Q: What does r²SCAN+rVV10 give for Ge3SbSe6 (space group P21/m)?
A: The average Bader charge of Ge is 0.85 e, the average Bader charge of Sb is 0.96 e and the average Bader charge of Se is -0.58 e.

Task: estimate the r²SCAN+rVV10 result for Ag5Cl8 (space group C2/m).
Answer: average Bader charge of Ag 0.76 e and average Bader charge of Cl -0.47 e

Q: What does DFT (r2SCAN) give for Ti5TaSn2 (space group I4/mmm)?
A: The average Bader charge of Ti is 0.76 e, the average Bader charge of Ta is -1.32 e and the average Bader charge of Sn is -1.25 e.

Q: What does r²SCAN+U give for Ni3Nd4O8 (space group I4/mmm)?
A: The average Bader charge of Nd is 2.15 e, the average Bader charge of Ni is 0.80 e and the average Bader charge of O is -1.37 e.

Q: What does DFT (r2SCAN) give for AuAg2 (space group C2/m)?
A: The average Bader charge of Ag is 0.12 e and the average Bader charge of Au is -0.24 e.

Q: What does DFT (r2SCAN) give for GaPd2Gd (space group Pnma)?
A: The average Bader charge of Gd is 1.61 e, the average Bader charge of Pd is -0.87 e and the average Bader charge of Ga is 0.13 e.

Q: What does DFT (r2SCAN) give for RhPdTe (space group Pnma)?
A: The average Bader charge of Pd is -0.11 e, the average Bader charge of Rh is -0.22 e and the average Bader charge of Te is 0.33 e.

Q: What does r²SCAN+rVV10 give for PtK2TeS (space group Imm2)?
A: The average Bader charge of K is 0.79 e, the average Bader charge of Pt is -0.25 e, the average Bader charge of Te is -0.47 e and the average Bader charge of S is -0.86 e.

Task: estimate the DFT (r2SCAN) result for GdLaO2Cl2 (space group P4mm).
Answer: average Bader charge of La 2.12 e, average Bader charge of Gd 2.15 e, average Bader charge of O -1.35 e and average Bader charge of Cl -0.79 e

Q: What does DFT (r2SCAN) give for Zr2PdCu2 (space group P4/mbm)?
A: The average Bader charge of Zr is 1.61 e, the average Bader charge of Pd is -1.08 e and the average Bader charge of Cu is -1.07 e.

Task: estimate the DFT (r2SCAN) result for InNb (space group P21/m).
Answer: average Bader charge of Nb 0.35 e and average Bader charge of In -0.35 e

Task: estimate the DFT (r2SCAN) result for Cu3PdCa2P4 (space group P-4m2).
Answer: average Bader charge of Ca 1.43 e, average Bader charge of Pd -0.32 e, average Bader charge of Cu 0.13 e and average Bader charge of P -0.74 e